Calculated properties

Calculations on rhombohedral CdGa4Sb4Se in No. 160 with r2SCANh yield a theoretical direct gap E_g,dir of 0.833 eV.